Calculated properties

Crystal, Space group, Theory, Result
WV3Zr2, R-3m, r²SCAN+rVV10, cell volume (hexagonal axes) 303.0 Å³; number of atoms in the cell 18; volume per atom 16.83 Å³
RhIr3Ba4Sb4F4, I-42m, r2SCAN, cell volume (Z = 2) 724.8 Å³
Na2ThCl6, P-31m, r²SCAN+D3(BJ)-ATM, unit cell volume (9 atoms) 257.5 Å³; volume per atom 28.61 Å³
MnBaGe, P4/nmm, r2SCAN, unit cell volume (Z = 2) 161.8 Å³; volume per atom 26.97 Å³
InAl3Mo2Sc, Fmm2, PBEsol, unit cell volume 478.3 Å³; number of formula units Z 4
Rb3Ge3Br2ClI6, Cm, PBEsol, conventional cell volume (30 atoms) 1105 Å³
GaAl2B3N6, P31m, PBEsol, unit cell volume (12 atoms) 99.79 Å³; volume per atom 8.316 Å³
IrO2, P42/mnm, revTPSS, unit-cell volume 64.14 Å³; number of formula units Z 2
Li8WO6, R-3, PET-OMat-S (machine-learned potential), "conventional cell volume (hexagonal axes, 45 atoms) 400.9 Å³"
Ba2MgP2, Pnma, r2SCAN, unit cell volume 623.2 Å³; number of formula units Z 4
K2Na2F5, C2/m, r2SCAN, cell volume (18 atoms) 280.8 Å³; volume per atom 15.60 Å³
C3O3N3Cl3, P-62m, r²SCAN+D4, cell volume (Z = 1) 222.8 Å³
Y2Rh3Cu, R-3m, MACE-MPA-0 (machine-learned potential), conventional cell volume (hexagonal axes) 321.0 Å³; number of atoms in the cell 18
TiCoAgCu, P4mm, r²SCAN+rVV10, unit cell volume 54.38 Å³; number of atoms in the cell 4; volume per atom 13.60 Å³
Pb6S5Te, C2/m, PET-OMAD-S (machine-learned potential), unit cell volume (24 atoms) 648.0 Å³
SnCuKSe3, P222_1, HSE06, unit cell volume 325.2 Å³; number of atoms in the cell 12
InMg2AsN4, Pmn2_1, PET-OMat-S (machine-learned potential), conventional cell volume 211.1 Å³; number of formula units Z 2
YAl2, Fd-3m, PET-OMAD-S (machine-learned potential), unit cell volume 474.5 Å³; number of atoms in the cell 24
gamma-SnF2, P41212, PBEsol, unit cell volume (12 atoms) 210.3 Å³
Ni3Cu3Co2, Pm, r2SCAN, unit cell volume 87.60 Å³; number of formula units Z 1
ordered MgS0.5Te0.5, R3m, r2SCAN, "unit cell volume (hexagonal axes, 36 atoms) 999.2 Å³; volume per atom 27.76 Å³"
RuIr, P4/mmm, r²SCAN+rVV10, cell volume V (Z = 1) 27.66 Å³; volume per atom 13.83 Å³
CoRhMnGe, F-43m, PBEsol, conventional cell volume 200.0 Å³; number of atoms in the cell 16; volume per atom 12.50 Å³
Sr2OPo, P4/nmm, PBEsol, cell volume V (Z = 2) 218.5 Å³; volume per atom 27.32 Å³
InGa2P3, I-4m2, GFN1-xTB (tight binding), unit cell volume 281.2 Å³; number of formula units Z 2
ReWSe2Te2, P-6m2, r²SCAN+D3(BJ), unit cell volume 134.7 Å³; number of atoms in the cell 6; volume per atom 22.45 Å³
In3Pt2La3, P-62m, PET-OMat-S (machine-learned potential), unit cell volume (8 atoms) 214.9 Å³; volume per atom 26.86 Å³
TaHfGe2, P4/mmm, LDA, unit cell volume (Z = 1) 71.74 Å³
AuBeRbS2, Cccm, HSEsol, volume of the conventional unit cell (20 atoms) 447.2 Å³; volume per atom 22.36 Å³
MoZn3O6, R3, PBEsol, "volume of the conventional unit cell (hexagonal axes, 30 atoms) 321.0 Å³"
HgSbSe2, P3m1, PBE, cell volume V (Z = 1) 140.8 Å³; volume per atom 35.20 Å³
Mo4Ti, C2/m, SevenNet-l3i5 (machine-learned potential), unit cell volume 158.8 Å³; number of formula units Z 2